{"formula": "rhombohedral strontium tin phosphide SrSn2P2", "sg": "R-3m", "xc": "Boltzmann equation in r2SCAN+rVV10", "remark": "without scattering by electrons", "κL anisotropy (max/min) at 300 K from the r²SCAN phonon BTE": 1.74, "smallest principal value of the lattice thermal conductivity tensor at 300 K from the Boltzmann transport equation with r²SCAN [W m⁻¹ K⁻¹]": 4.75, "mean κ_lat at T = 300 K obtained by solving the phonon Boltzmann equation with r2SCAN force constants [W m⁻¹ K⁻¹]": 7.09}
{"formula": "Cu2InAlSe4", "sg": "I-4", "xc": "HSE06 hybrid DFT", "calculated lowest direct bandgap [eV]": 1.47}
{"formula": "monoclinic strontium zinc carbide SrZnC", "sg": "C2/m", "xc": "r2SCAN meta-GGA", "unscreened Drude plasma frequency ħω_p [eV]": 4.21, "minimum Drude plasma frequency over polarization directions [eV]": 0.95, "lowest-energy plasmon [eV]": 3.57, "above-plasmon transparency window width [eV]": 0.00, "quasi-static Q_LSPR (−ε1/ε2) at 633 nm": 0.74, "total solar absorptance of an opaque surface [%]": 45}
{"formula": "orthorhombic titanium niobium carbide TiNb3C4", "sg": "Cmmm", "xc": "PBEsol with the coupling to phonons", "linear specific heat coefficient [mJ/(mol K²)]": 10.77}
{"formula": "monoclinic ReMo2SSe5", "sg": "Cm", "case": "2D sheet, 2 layers thick", "xc": "rVV10", "energy of cleavage [J m⁻²]": 0.5}
{"formula": "ThTa2", "sg": "P63/mmc", "xc": "r2SCAN meta-GGA", "D_calc [g cm⁻³]": 14.50, "formation energy ΔEcp relative to the most competing phases [meV per atom]": 114, "cohesive energy Ec [eV atom⁻¹]": 7.18, "electronic DOS g(EF) [per eV per atom]": 0.89}
{"formula": "orthorhombic intermetallic Ca3Ag4Ga4", "sg": "Immm", "xc": "r2SCAN meta-GGA", "Ag 4d electron count per atom (filled states)": 9.8, "normalized first moment of the occupied Ag 4d projected density of states about EF [eV]": -5.18, "Ga 4s electron count per atom (filled states)": 1.5, "normalized first moment of the occupied Ga 4s projected density of states about EF [eV]": -6.28, "Ga 4p electron count per atom (filled states)": 2.8, "normalized first moment of the occupied Ga 4p projected density of states about EF [eV]": -2.17}
{"formula": "orthorhombic sodium hydroselenide", "sg": "Ama2", "xc": "optB88-vdW", "CBM effective mass [m_e]": 0.30}
{"formula": "monoclinic strontium molybdenum oxide Sr3MoO6", "sg": "P2_1/c", "xc": "r2SCAN meta-GGA", "CBM effective mass [m_e]": 1.20}
{"formula": "monoclinic rubidium thallium selenide Rb2Tl2Se3", "sg": "C2/m", "xc": "r2SCAN+SOC", "spin-orbit-induced spin splitting in the valence band [meV]": 0.00, "α (VB spin splitting) [eV Å]": 0.00, "CB spin splitting [meV]": 0.00, "spin-splitting coefficient α for conduction electrons [eV Å]": 0.00}
{"formula": "orthorhombic rubidium calcium aluminum telluride RbCaAlTe3", "sg": "Cmcm", "xc": "HSE06 hybrid DFT", "calculated band-gap energy [eV]": 2.0}
{"formula": "rhombohedral sodium lithium lead chloride NaLiPb2Cl6", "sg": "R3", "xc": "DFT-LDA", "calculated lowest direct band-gap energy E_dir [eV]": 3.846}
{"formula": "triclinic C27H28AsI2PPd", "sg": "P1", "xc": "r2SCAN+rVV10 shifted to the HSE06 gap", "E_onset (direct absorption, α = 1/μm) [eV]": 2.95, "calculated E_onset − Eg [eV]": 0.07, "E_onset (direct absorption, α = 10/μm) [eV]": 2.95, "α_direct at λ = 589 nm [per μm]": 0.00, "ideal solar cell efficiency for a 0.5 μm thick absorber with direct absorption only [%]": 4.9}
{"formula": "BiIrSe", "sg": "P213", "case": "electrons", "xc": "r2SCAN+SOC", "remark": "The undoped crystal's own electrons and holes change the coefficient by 10 μV/K or more up to 10¹⁸ per cm³ at 600 K and up to 10¹⁹ at 900 K, and the second set's often at heavier doping and lower temperature too. Those values hang on the gap, and on giving electrons and holes the same relaxation time. r2SCAN usually makes a gap too narrow. HSE06 gives these bands a gap of 1.00 eV", "maximum PF/τ at 300 K with a Seebeck coefficient of at least 100 μV/K in magnitude [×10¹⁰ W/(m K² s)]": 13}
{"formula": "tetragonal rhodium palladium indium carbide Rh4Pd2In2C", "sg": "P4/mmm", "xc": "r2SCAN meta-GGA", "remark": "metallic, and in good metals electrons carry most of the heat", "ratio of bulk modulus to shear modulus": 2.75, "speed of longitudinal sound waves [km/s]": 5.12, "S-wave velocity VS [km/s]": 2.54, "average elastic wave velocity vm [km/s]": 2.85, "Debye characteristic temperature [K]": 347, "glass limit of κ_lat [W m⁻¹ K⁻¹]": 0.95}
{"formula": "tetragonal intermetallic WFe2Ni", "sg": "P4/mmm", "xc": "EAM (force field)", "remark": "doubtful: it relaxed to a cell whose proportions differ from the given one's by over 8%", "wavenumber of the lowest-lying optical phonon at the Brillouin zone centre (negative if imaginary) [cm-1]": 106.1}